r²SCAN+rVV10 predicts that HfLaOxNy glass (Hf:La = 84:16, O:N = 51:49) (remark: a learned potential made the glass) has a dens. of 9.264 g/cm^3, an E-modulus of 137.893 GPa, an average cation coordination number of 5.921, a mean bond length of 2.209 Å and a formation energy per atom (E_form) of -2.707 eV atom⁻¹. r²SCAN+U gives AgMo(SO4)2 (No. 12) a crystallographic density Dx of 4.09 g/cm^3.